Simulation summary

DFT (r2SCAN) gives Au5In3 in Cmcm an energy above hull of 32 meV/atom, a cohesive energy of 3.22 eV/atom, a states at Fermi level of 0.27 per eV per atom, an unenhanced Sommerfeld coefficient of 5.12 mJ/(mol K²), a density of 13.53 g/cm³ and a formation energy with spin-orbit coupling of -0.176 eV/atom.

r2SCAN+rVV10 predicts that Tl₃HgSe₂ in No. 12 has an energy above hull of 48 meV/atom, a cohesive energy of 2.52 eV/atom, a states at Fermi level of 0.28 per eV per atom, an unenhanced Sommerfeld coefficient of 3.90 mJ/(mol K²), a density of 9.42 g/cm³ and a formation energy with spin-orbit coupling of -0.277 eV/atom.

DFT (r2SCAN) gives Na₂ScPaS₄ in No. 10 an energy above hull of 46 meV/atom, a cohesive energy of 4.89 eV/atom, a states at Fermi level of 0.40 per eV per atom, an unenhanced Sommerfeld coefficient of 7.60 mJ/(mol K²), a density of 4.33 g/cm³ and a formation energy with spin-orbit coupling of -1.840 eV/atom.

DFT (r2SCAN) gives TiTaGe in No. 189 an energy above hull of 42 meV/atom, a cohesive energy of 6.03 eV/atom, a states at Fermi level of 0.56 per eV per atom, an unenhanced Sommerfeld coefficient of 3.96 mJ/(mol K²), a density of 10.26 g/cm³ and a formation energy with spin-orbit coupling of -0.522 eV/atom.